{"compound": "TaInCoS₃", "space_group": "P2₁/m", "method": "r²SCAN+SOC", "spin magnetisation [T]": 0.12}
{"compound": "IrFe₁₄V", "space_group": "Cmmm", "method": "r²SCAN+SOC", "spin magnetisation [T]": 2.13}
{"compound": "PtCo₅Sc₆", "space_group": "Cmmm", "method": "r²SCAN+SOC", "spin magnetisation [T]": 0.10}
{"compound": "Pt₅Co", "space_group": "C2/m", "method": "r²SCAN+SOC", "spin magnetisation [T]": 0.51}
{"compound": "GaNi₁₂Cr₃", "space_group": "P4/mmm", "method": "r²SCAN+SOC", "spin magnetisation [T]": 0.38}
{"compound": "Co₆Hf₂B", "space_group": "P4/mmm", "method": "r²SCAN+SOC", "spin magnetisation [T]": 0.33}
{"compound": "Al₃Mn₄Ti", "space_group": "P4/mmm", "method": "r²SCAN+SOC", "spin magnetisation [T]": 1.14}
{"compound": "Al₃Ni₁₂Si", "space_group": "P4/mmm", "method": "r²SCAN+SOC", "spin magnetisation [T]": 0.21}
{"compound": "CrZnAsO₆", "space_group": "P4₂nm", "method": "r²SCAN+SOC", "spin magnetisation [T]": 0.14}
{"compound": "CuCoTi", "space_group": "I4mm", "method": "r²SCAN+SOC", "spin magnetisation [T]": 0.22}
{"compound": "CrRbTe₂", "space_group": "R3m", "method": "r²SCAN+SOC", "spin magnetisation [T]": 0.29}
{"compound": "VScCsI₆", "space_group": "P312", "method": "r²SCAN+SOC", "spin magnetisation [T]": 0.09}
{"compound": "RhFeV₆", "space_group": "Cmmm", "method": "r²SCAN+SOC", "spin magnetisation [T]": 0.10}
{"compound": "GaMnTi", "space_group": "P6₃/mmc", "method": "r²SCAN+SOC", "spin magnetisation [T]": 0.54}
{"compound": "GaFeCrTi", "space_group": "F-43m", "method": "r²SCAN+SOC", "spin magnetisation [T]": 0.66}
{"compound": "Ti₂HgI₆", "space_group": "C2/m", "method": "r²SCAN+SOC", "spin magnetisation [T]": 0.06}
{"compound": "Sn₂MnS₄", "space_group": "Imma", "method": "r²SCAN+SOC", "spin magnetisation [T]": 0.32}
{"compound": "AlZn₂Ni₉", "space_group": "P4/mmm", "method": "r²SCAN+SOC", "spin magnetisation [T]": 0.34}
{"compound": "AlCo₆Hf₅", "space_group": "Immm", "method": "r²SCAN+SOC", "spin magnetisation [T]": 0.32}
{"compound": "Ti4MoCo5", "space_group": "P4/mmm", "method": "r²SCAN+SOC", "spin magnetisation [T]": 0.54}
{"compound": "Rh₂Ni₇Fe", "space_group": "P-1", "method": "r²SCAN+SOC", "spin magnetisation [T]": 1.01}
{"compound": "AgMn₄Ti₅", "space_group": "P4/mmm", "method": "r²SCAN+SOC", "spin magnetisation [T]": 0.17}
{"compound": "WFe4Rh", "space_group": "F-43m", "method": "r²SCAN+SOC", "spin magnetisation [T]": 1.43}
{"compound": "ZnCoCa", "space_group": "Cm", "method": "r²SCAN+SOC", "spin magnetisation [T]": 0.28}
{"compound": "Sc2Mn3Ni", "space_group": "P63/mmc", "method": "r²SCAN+SOC", "spin magnetisation [T]": 0.33}
{"compound": "Zr3MnCo7Ir", "space_group": "R3m", "method": "r²SCAN+SOC", "spin magnetisation [T]": 0.89}
{"compound": "MnMg₂BiO₆", "space_group": "R3", "method": "r²SCAN+SOC", "spin magnetisation [T]": 0.21}
{"compound": "GaFeNb", "space_group": "Imma", "method": "r²SCAN+SOC", "spin magnetisation [T]": 0.63}
{"compound": "AgPt₅Ni₄", "space_group": "P4/mmm", "method": "r²SCAN+SOC", "spin magnetisation [T]": 0.46}
{"compound": "IrRu₄V₅", "space_group": "P4/mmm", "method": "r²SCAN+SOC", "spin magnetisation [T]": 0.16}
{"compound": "Al₃Co₄Mn", "space_group": "Pmmm", "method": "r²SCAN+SOC", "spin magnetisation [T]": 0.59}
{"compound": "NiMnPdS4", "space_group": "Imma", "method": "r²SCAN+SOC", "spin magnetisation [T]": 0.24}